When PbCdSe2 (P3m1) is calculated with r2SCAN, the conventional cell volume (Z = 1) is 134.9 Å³ and the volume per atom is 33.73 Å³. When Ba2Hg3Ga (Pmm2) is calculated with PBEsol, the conventional cell volume (6 atoms) is 176.8 Å³. We ran PBEsol on BaCuPS4 (I-4) and found that its conventional cell volume is 352.4 Å³, its number of atoms in the cell is 14 and its volume per atom is 25.17 Å³. We ran HSE06 on PbLaO2F (P21/m) and found that its conventional cell volume (Z = 2) is 200.6 Å³. When CsKAgSb (Ama2) is calculated with r2SCAN, the conventional cell volume is 622.0 Å³ and the number of atoms in the cell is 16. When MgCd4S3Se2 (R3m) is calculated with SCAN+rVV10, the conventional cell volume (hexagonal axes, 30 atoms) is 773.0 Å³. When La3Si2 (P4/mbm) is calculated with vdW-DF-cx, the conventional cell volume (10 atoms) is 269.5 Å³ and the volume per atom is 26.95 Å³. When TlCaMnBr5 (C2/c) is calculated with r2SCAN+U+rVV10, the conventional cell volume is 1079 Å³ and the number of formula units Z is 4.